Simulation summary

r²SCAN run on Co on a c-BN(001) substrate finished: interface energy = 5.38 J/m²
HSE06 + spin-orbit coupling run on K2 Se2 (P-62m), hole-type charge carriers finished: Seebeck coefficient at 600 K (doping 1e+18 per cm³) = 658 μV/K, Seebeck coefficient at 600 K (doping 1e+19 per cm³) = 460 μV/K, Seebeck coefficient at 600 K (doping 1e+20 per cm³) = 268 μV/K, Seebeck coefficient at 600 K (doping 1e+21 per cm³) = 117 μV/K